crystal; space group; case; theory; remark; result
a-HfSiO4; -; H at the O position; HSE06; "this method missed its lab check; a learned potential made the glass; only 2 of 6 sites gave a value"; trap level σ over sites (vertical transition +1 → 0, energies from E_v) 0.07 eV
YSc3O6; P21/m; -; r2SCAN; -; electronic contribution to the dielectric constant from r2SCAN 4.51